DFT results

r2SCAN meta-GGA predicts that HfMoMn (space group Imma, No. 74) has a calculated density of 11.07 g cm⁻³, an energy above the convex hull of competing phases of 44 meV/atom, an atomization energy per atom of 5.23 eV/atom and an electronic density of states at the Fermi level N(E_F) of 0.60 per eV per atom. HSE06 hybrid DFT gives C₂₄H₁₂Br₂O₆ (space group P1̄, No. 2) a computed minimum direct band gap of 4.55 eV and a computed band gap including spin-orbit coupling of 4.48 eV. r2SCAN meta-GGA predicts that Hf₃AuN (space group Pm3̄m, No. 221) has a bulk modulus B_0 of 187 GPa. r2SCAN meta-GGA predicts that LaYPd₄Al₂ (space group P6̄m2, No. 187) has a bulk modulus B_0 of 100 GPa.